First-principles data

* InAlO₃ (#148): PET-OMAD-S (machine-learned potential) lowest optical phonon frequency at Γ (imaginary shown as negative) 143.0 cm-1, average linear thermal expansion coefficient at 300 K 6.640 ppm/°C, heat-capacity-weighted average of the mode Grüneisen parameters at 300 K 1.328, isobaric heat capacity at 300 K 92.60 J/(mol K), entropy at 298.15 K 80.25 J/(mol K)